C$_6$H$_5$NO$_7$PbS in P$\bar{1}$, #2
functional: DFT-HSE06
computed minimum direct energy gap: 2.99 eV
computed band gap with SOC: 2.87 eV
computed min. direct gap (incl. SOC): 2.98 eV

Al$_{10}$Si$_2$O$_{19}$ in Pm, #6, Cl$_{i}$
functional: the study of a defect (r2SCAN, against HSE06's band edges, with one trapped carrier's self-interaction removed)
defect formation energy E$_f$ (E$_F$ at midgap, most favorable chemical potentials): 0.10 eV
formation energy of interstitial Cl at mid-gap, referenced to elemental Cl: -1.10 eV

BaPbSiS$_4$ in P2$_1$/m, #11
functional: r2SCAN+rVV10 shifted to the HSE06 gap
long-wavelength refractive index: 2.44
high-frequency dielectric constant: 5.96
refractive index at a wavelength of 589 nm: 2.58
Δn(λ → ∞): 0.077
optical birefringence at 589 nm: 0.084
Abbe number V$_d$: 14

barium lanthanum manganese oxide (BaLa$_2$Mn$_3$O$_9$) in P$\bar{3}$c1, #165
functional: r2SCAN+U
magnetic moment: 0.73 μB/atom

yttrium palladium arsenide (Y$_2$Pd$_6$As$_3$) in P$\bar{6}$2m, #189
functional: DFT-r2SCAN
electron occupation of the 4d subshell per yttrium atom: 2.0
occupied Y 4d band center relative to the Fermi level: -3.05 eV
electron occupation of the 4d subshell per palladium atom: 9.2
occupied Pd 4d band center relative to the Fermi level: -3.44 eV
electron occupation of the 4s subshell per arsenic atom: 1.5
occupied As 4s band center relative to the Fermi level: -12.37 eV

bismuth magnesium oxide (Bi$_2$MgO$_5$) in Pbca, #61, v$_{O}$, Wyckoff position 8c at (0.03, 0.68, 0.69)
functional: r2SCAN with HSE06 band edges
remark: further charges may be stable
(+/2+) thermodynamic transition level above the valence band edge: 0.93 eV
(+/2+) thermodynamic transition level below the conduction band edge: 0.73 eV
(0/+) thermodynamic transition level above the valence band edge: 1.01 eV
(0/+) thermodynamic transition level below the conduction band edge: 0.65 eV

tantalum rhenium silicide (TaReSi) in P$\bar{6}$2m, #189
functional: DFT-r2SCAN
heat of formation: -0.53 eV/atom

Ag2SbSe3 in Cmc21
functional: r2SCAN+rVV10
⟨q$_{Bader}$⟩(Ag): 0.34 e
⟨q$_{Bader}$⟩(Sb): 0.96 e
⟨q$_{Bader}$⟩(Se): -0.55 e